## Li$_{2}$TaSbO$_{6}$ (space group R3)
DFT-LDA results
cell volume V (hexagonal axes): 304.6 Å³
number of atoms in the cell: 30

## Ta$_{2}$V$_{2}$W$_{3}$ (space group R$\bar{3}$m)
r2SCAN+D3(BJ) results
cell volume V (hexagonal axes): 324.2 Å³
number of atoms in the cell: 21

## UZrC2 (space group R-3m)
r2SCAN meta-GGA results
cell volume V (hexagonal axes, 12 atoms): 172.8 Å³

## CaTi$_{4}$Se$_{8}$ (space group R$\bar{3}$m)
GFN1-xTB (tight binding) results
remark: doubtful: it relaxed to a cell whose proportions differ from the given one's by over 8%
cell volume V (hexagonal axes, Z = 3): 745.4 Å³
volume per atom: 19.11 Å³

## Zn3CuO4 (space group Pm-3m)
HSE06+D3(BJ) results
cell volume V (Z = 1): 74.90 Å³

## TeSO$_{4}$ (space group Ima2)
MACE-MPA-0 (machine-learned potential) results
cell volume V (Z = 4): 383.6 Å³
volume per atom: 15.98 Å³

## La2CoO4 (space group P42/ncm)
r2SCAN+U results
cell volume V: 390.6 Å³
number of atoms in the cell: 28
volume per atom: 13.95 Å³

## IrPt2B2 (space group R-3m)
r2SCAN meta-GGA results
cell volume V (hexagonal axes): 181.2 Å³
number of atoms in the cell: 15

## KBaHgBi (space group F$\bar{4}$3m)
TM results
cell volume V: 571.2 Å³
number of formula units Z: 4

## Mn$_{4}$Te$_{3}$Se (space group R$\bar{3}$m)
DFT (PBEsol) results
cell volume V (hexagonal axes): 520.3 Å³
number of atoms in the cell: 24

## CdTcBr6 (space group P312)
r2SCAN+rVV10 results
cell volume V: 238.2 Å³
number of formula units Z: 1

## CdZnSeTe (space group Pmm2)
PET-OMat-S (machine-learned potential) results
cell volume V (4 atoms): 118.7 Å³
volume per atom: 29.67 Å³

## SrIr$_{2}$GeAs (space group I4mm)
r2SCAN meta-GGA results
cell volume V: 200.1 Å³
number of atoms in the cell: 10

## sylvanite AgAuTe$_{4}$
r2SCAN+rVV10 results
cell volume V: 340.3 Å³
number of formula units Z: 2

## SrCaBiSbO$_{6}$ (space group R3)
r2SCAN+D4 results
cell volume V (hexagonal axes): 430.0 Å³
number of formula units Z: 3

## beta-divanadium pentoxide
r2SCAN+D3(BJ) results
cell volume V: 156.4 Å³
number of formula units Z: 2

## TiNbO$_{4}$ (space group Cmmm)
DFT (PBEsol) results
cell volume V (12 atoms): 132.1 Å³

## C$_{12}$H$_{8}$Br$_{2}$S (space group Pc)
r2SCAN+rVV10 results
cell volume V: 553.8 Å³
number of formula units Z: 2
volume per atom: 12.04 Å³

## CrFePtNi (space group Pmm2)
r2SCAN meta-GGA results
cell volume V: 51.51 Å³
number of formula units Z: 1
volume per atom: 12.88 Å³

## BaSrAl$_{6}$ (space group Pmm2)
r2SCAN meta-GGA results
cell volume V: 402.1 Å³
number of formula units Z: 2
volume per atom: 25.13 Å³

## Sr$_{2}$YCoO$_{5}$ (space group Cc)
r2SCAN+U results
cell volume V (108 atoms): 1419 Å³
volume per atom: 13.14 Å³

## KGdO$_{2}$ (space group R$\bar{3}$m)
r2SCAN meta-GGA results
cell volume V (hexagonal axes, Z = 3): 199.6 Å³

## SrIn2I4 (space group C2/m)
r2SCAN meta-GGA results
cell volume V: 621.4 Å³
number of atoms in the cell: 14

## Pb$_{2}$HfTiO$_{6}$ (space group I4/mmm)
DFT (PBEsol) results
cell volume V: 259.0 Å³
number of formula units Z: 2